With r2SCAN with HSE06 band edges, we obtain for Cu substituting for Be (Cu_Be) in zinc blende BeS (growth conditions most conducive to defect formation) (remark: further charges may be stable) a formation energy E_f of the defect with charge 0 for a Fermi level at the top of the valence band of 0.35 eV and a formation energy E_f of the defect with charge -1 for a Fermi level at the top of the valence band of 2.42 eV. Calculations on CuNi₄W (#216) with TM yield a D(E) averaged from about 0.2 eV below to about 0.2 eV above EF of 0.939 states/eV per atom. Calculations on B₆P₂AsSb₃ (#156) with SevenNet-l3i5 (machine-learned potential) yield an elastic constant C44 of 65.57 GPa, a VRH Poisson's ratio of 0.247, an empirically estimated Vickers hardness of 10.02 GPa, an isotropic aggregate VP of 6.194 km s⁻¹, a polycrystalline shear wave velocity of 3.588 km s⁻¹ and a Debye temperature ΘD from the average sound velocity of 478.4 K. With r2SCAN+rVV10 shifted to the HSE06 gap, we obtain for Ga₄MnZnSe₈ (#5) a n∞ of 2.57, an optical dielectric constant of 6.59, a 589 nm refractive index of 2.76, a Δn (long-wavelength limit) of 0.003, a Δn at 589 nm of 0.002 and a direct absorption onset at α = 1 μm⁻¹ of 2.66 eV. With DFT (r2SCAN), we obtain for Al₆PdZr₂ (#164) a reflectivity at 450 nm of 53 %, a reflectivity at 550 nm of 54 %, a reflectivity at 633 nm of 56 % and a reflectivity at 650 nm of 57 %. Calculations on Zn₁₂Au₆Mg (#148) with DFT (r2SCAN) yield an occupation n_5d per Au atom of 9.8, a mean energy of the filled gold 5d states measured from the Fermi level of -5.33 eV, an occupation n_3d per Zn atom of 10 and a mean energy of the filled zinc 3d states measured from the Fermi level of -7.81 eV. Calculations on Ga₃BaSi (#107) with MS2 yield a D(E) averaged from about 0.4 eV below to about 0.4 eV above EF of 0.263 states/eV per atom. With DFT (r2SCAN), we obtain for VZn₂N₃ (#36) a lattice thermal conductivity along the c axis at 300 K (BTE, r2SCAN) of 28.62 W/(m·K). Calculations on Cu2CdGeTe4 (I-42m) with PBE0 (remark: doubtful) yield a calculated width of the largest electronic gap close to EF of 1.228 eV. With r2SCAN with HSE06 band edges, we obtain for Mn substituting for Ta (Mn_Ta) in B-Ta₂O₅ (#15) (growth conditions most conducive to defect formation) a formation energy E_f of the defect with charge 0 for a Fermi level at the top of the valence band of 2.18 eV, a formation energy E_f of the defect with charge -1 for a Fermi level at the top of the valence band of 3.40 eV, a formation energy E_f of the defect with charge -2 for a Fermi level at the top of the valence band of 6.30 eV and a formation energy E_f of the defect with charge -3 for a Fermi level at the top of the valence band of 9.72 eV. Calculations on In₄ZnMgO₈ (#216) with r2SCAN+rVV10 yield a me* of 0.24 mₑ. Calculations on SnAmCrEuO₆ (#216) with r2SCAN+U yield a magnitude of the O quadrupole coupling constant of 3.39 MHz and a position of the highest-frequency peak in the oxygen NQR spectrum of 1.01 MHz. Calculations on Li₂B₂O₈H₄ (#14) (at 300 kelvin) with r2SCAN+rVV10 yield a lattice thermal conductivity of 3.3 W/(m·K), a lattice thermal conductivity κ_pure of isotopically pure material of 3.4 W/(m·K), a phonon thermal conductivity for a grain size of 100 nm of 2.7 W/(m·K), a thermal diffusivity α (lattice only) of 1.3 mm²/s and an isochoric volumetric heat capacity of 2.55 MJ/(m³ K). With a dielectric-dependent hybrid + spin-orbit coupling, we obtain for β-Al0.75In0.5Ga0.75O3/β-Al0.5Ga1.5O3 on β-Ga2O3(010) a CBM of β-Al₀.₅Ga₁.₅O₃ relative to β-Al₀.₇₅In₀.₅Ga₀.₇₅O₃ of 0.506 eV, a calculated band gap of β-Al₀.₇₅In₀.₅Ga₀.₇₅O₃ of 4.960 eV and a calculated band gap of β-Al₀.₅Ga₁.₅O₃ of 5.440 eV. With SevenNet-l3i5 (machine-learned potential), we obtain for CrSc₂N₃ (#139) (using the Sc₂TiN₃ cell parameters) a softest optical mode frequency at q = 0 (negative if unstable) of -150.9 cm⁻¹. With hybrid DFT (HSE06), we obtain for ZrGeO4 (I41/amd) a calculated Eg^dir of 6.24 eV. Calculations on the Au₂CsF₇(001) surface (#15) (t_film = 12.6 Å) with vdW-DF3-opt1 yield a conduction band minimum below the vacuum level of 5.93 eV. With DFT (r2SCAN), we obtain for UCe₂N₄ (#55) a μ_Ce of 0.70 μB and a μ_U of 0.36 μB. Calculations on Fe6Ni5Rh (Cmmm) with DFT (r2SCAN) yield a density of states at the Fermi energy of 0.70 per eV per atom. Calculations on GdBaLiO₃ (#63) with DFT (r2SCAN) yield an occupation n_5p per Ba atom of 5.9, a centre of gravity of the occupied Ba 5p states with respect to the top of the valence band of -11.02 eV, an occupation n_5d per Gd atom of 1.3, a centre of gravity of the occupied Gd 5d states with respect to the top of the valence band of -1.95 eV, an occupation n_4f per Gd atom of 7.1 and a centre of gravity of the occupied Gd 4f states with respect to the top of the valence band of -1.96 eV. Calculations on Zr₂Hf (#62) with DFT (r2SCAN) yield an atomic volume of 23.1 Å^3/atom. Calculations on IrYSi (#62) with DFT (r2SCAN) yield a D(EF) with spin-orbit interaction of 0.33 per eV per atom and a cohesive energy per atom with spin-orbit coupling (SOC) of 6.18 eV/atom. With DFT (r2SCAN), we obtain for the (110) surface of NiSb2O6 (P42/mnm) a valence band maximum below the vacuum level of 6.88 eV. Calculations on MnCoGe (Pnma) with DFT (r2SCAN) yield an average Mn vibrational frequency ωav of 172 cm⁻¹, an average Co vibrational frequency ωav of 219 cm⁻¹ and an average Ge vibrational frequency ωav of 206 cm⁻¹.